DFT results

Cr2FeIr6 (space group Fmmm)
functional: r²SCAN
net moment: 0.00 μB/formula unit

CuBrCl (space group P2/m)
functional: r2SCAN+D3(BJ)
remark: another spin order may be lower
total magnetic moment: 0.98 μB per formula unit

LaIrO5 (space group P-1)
functional: r²SCAN
remark: the magnetic order is undecided
net magnetic moment: 0.00 μB per formula unit

Mg2Mn4S5Se (space group P3m1)
functional: PBE
remark: another spin order may be lower
total magnetic moment: 20.00 μB/formula unit

Ti3S4 (space group P63/m)
functional: r²SCAN
total magnetic moment: 0.00 μB/formula unit

SrW4O12 (space group Im-3m)
functional: r2SCAN+U
magnetic moment: 0.44 μB/formula unit

Ru2IrRhCo5Pt (space group Cm)
functional: PBEsol
remark: another spin order may be lower
total moment μ_tot: 7.15 μB per formula unit

Ac3AlO6 (space group P21/c)
functional: r²SCAN
total magnetic moment per formula unit: 0.00 μB

Ca2Ge3O8 (space group C2/m)
functional: HSE06
net moment per formula unit: 0.00 μB

Mn2FeGe (space group F-43m)
functional: WC
remark: doubtful; other calculations of this phase find no net moment
total magnetic moment: 2.06 μB per formula unit

Ru2IrRhCo (space group C2/c)
functional: PBEsol
remark: another spin order may be lower
net magnetic moment: 0.75 μB per formula unit

Sc3Ti3In2 (space group Amm2)
functional: HSE06
remark: another spin order may be lower
magnetic moment: 6.75 μB/formula unit

Li6CaHfO6 (space group R3)
functional: r²SCAN
magnetic moment: 0.00 μB per formula unit

B2 CoFe
functional: PBEsol
magnetic moment per formula unit: 4.53 μB

Pd2Ir2S5 (space group R-3m)
functional: r2SCAN+rVV10
total spin moment: 0.00 μB/formula unit

Rb4P2O7 (space group Cm)
functional: r²SCAN
magnetic moment per formula unit: 0.00 μB

CsAuTe (space group P-6m2)
functional: r2SCAN+rVV10
net moment per formula unit: 0.00 μB

KCr3SiO8 (space group Cm)
functional: r²SCAN
remark: the magnetic order is undecided
total moment μ_tot: 7.00 μB per formula unit

Ca2MgP2 (space group Cmc21)
functional: r²SCAN
net magnetic moment: 0.00 μB per formula unit

Pb4FeSb6S14 (space group P21/c)
functional: r2SCAN+D3
remark: D3 may have made this false; in its own antiferromagnetic order
net moment per formula unit: 0.00 μB

SrCdAlF7 (space group Pnma)
functional: r2SCAN+rVV10
magnetic moment: 0.00 μB/formula unit

Mg6NiGa2 (space group P-62m)
functional: PBE
magnetic moment: 0.00 μB per formula unit

ZrNb2O7 (space group C2/c)
functional: r2SCAN+rVV10
total magnetic moment: 0.00 μB per formula unit

Ta3Fe2Si (space group C2/m)
functional: r²SCAN
remark: the magnetic order is undecided
net magnetic moment: 0.35 μB per formula unit

LaTiO2N (space group I212121)
functional: r2SCANh
net magnetic moment: 0.00 μB per formula unit

Li2SbTe5 (space group P4/mmm)
functional: PBEsol
total magnetic moment per formula unit: 0.00 μB

Hf2FeIr3 (space group Cmmm)
functional: r²SCAN
remark: another spin order may be lower
net moment per formula unit: 2.96 μB

L12-ordered Fe3Pt
functional: r²SCAN
net magnetic moment: 9.15 μB/formula unit

Heusler Fe2MnGa
functional: r2SCAN+rVV10
remark: not the ground state
magnetic moment per formula unit: 7.82 μB

CsTl2TaO4 (space group Imm2)
functional: HSE06
total magnetic moment per formula unit: 0.00 μB

Cu2SiTeSe2 (space group Cc)
functional: r2SCAN+rVV10
total moment μ_tot: 0.00 μB per formula unit

EuAuGe (space group P-6m2)
functional: M06-SX
remark: other calculations of this phase find no net moment
total magnetic moment: 6.96 μB/formula unit